Calculated properties

1. intermetallic Pt3Cu3Zn2 (space group Pmmm, no. 47): r²SCAN ρλ figure of merit along the worst transport axis 13.8 ×10⁻¹⁶ Ω m²